{"formula": "Ba8Bi4O17", "sg": "P1", "xc": "r2SCAN", "average Bader charge of Ba [e]": 1.58, "average Bader charge of Bi [e]": 2.34, "average Bader charge of O [e]": -1.29}
{"formula": "SnGa3Rh4Ca2", "sg": "#115", "xc": "r2SCAN", "average Bader charge of Ca [e]": 1.45, "average Bader charge of Rh [e]": -1.00, "average Bader charge of Ga [e]": 0.25, "average Bader charge of Sn [e]": 0.39}
{"formula": "Ac2O4", "sg": "#12", "xc": "r2SCAN", "average Bader charge of Ac [e]": 2.27, "average Bader charge of O [e]": -1.13}
{"formula": "CuPt5Pd6", "sg": "#65", "xc": "r2SCAN", "average Bader charge of Pd [e]": 0.09, "average Bader charge of Pt [e]": -0.18, "average Bader charge of Cu [e]": 0.38}
{"formula": "Mo4Nd2O15", "sg": "#2", "xc": "r2SCAN", "average Bader charge of Nd [e]": 2.36, "average Bader charge of Mo [e]": 2.77, "average Bader charge of O [e]": -1.05}
{"formula": "ZrSrO3", "sg": "#99", "xc": "r2SCAN", "average Bader charge of Sr [e]": 1.64, "average Bader charge of Zr [e]": 2.65, "average Bader charge of O [e]": -1.43}
{"formula": "ZnTlCsBr4", "sg": "#11", "xc": "r2SCAN+rVV10", "average Bader charge of Cs [e]": 0.86, "average Bader charge of Tl [e]": 0.71, "average Bader charge of Zn [e]": 1.00, "average Bader charge of Br [e]": -0.64}
{"formula": "Cu5PtY6", "sg": "#65", "xc": "r2SCAN", "average Bader charge of Y [e]": 1.55, "average Bader charge of Pt [e]": -2.27, "average Bader charge of Cu [e]": -1.41}
{"formula": "RuNi12Fe3", "sg": "#123", "xc": "r2SCAN", "average Bader charge of Fe [e]": 0.52, "average Bader charge of Ni [e]": -0.13, "average Bader charge of Ru [e]": -0.05}
{"formula": "ordered Ba0.5Sr0.5In", "sg": "#123", "xc": "r2SCAN", "average Bader charge of Ba [e]": 1.13, "average Bader charge of Sr [e]": 1.28, "average Bader charge of In [e]": -1.20}
{"formula": "SBr3AsF6", "sg": "#14", "xc": "r2SCAN+rVV10", "average Bader charge of As [e]": 3.26, "average Bader charge of S [e]": 0.50, "average Bader charge of Br [e]": 0.15, "average Bader charge of F [e]": -0.70}
{"formula": "Cu3La5", "sg": "#123", "xc": "r2SCAN", "average Bader charge of La [e]": 0.80, "average Bader charge of Cu [e]": -1.33}
{"formula": "NpTlNa2Br6", "sg": "#146", "xc": "r2SCAN+U", "average Bader charge of Na [e]": 0.88, "average Bader charge of Tl [e]": 0.72, "average Bader charge of Np [e]": 2.00, "average Bader charge of Br [e]": -0.75}
{"formula": "Pt5MnTa4", "sg": "#123", "xc": "r2SCAN", "average Bader charge of Ta [e]": 1.19, "average Bader charge of Mn [e]": 0.89, "average Bader charge of Pt [e]": -1.13}
{"formula": "CuSc3Se", "sg": "#12", "xc": "r2SCAN", "average Bader charge of Sc [e]": 1.10, "average Bader charge of Cu [e]": -1.69, "average Bader charge of Se [e]": -1.61}
{"formula": "(NH4)2Pt(C2O4)2·2H2O", "sg": "#14", "xc": "r2SCAN+rVV10", "average Bader charge of N [e]": -1.20, "average Bader charge of H [e]": 0.54, "average Bader charge of Pt [e]": 0.94, "average Bader charge of C [e]": 1.73, "average Bader charge of O [e]": -1.20}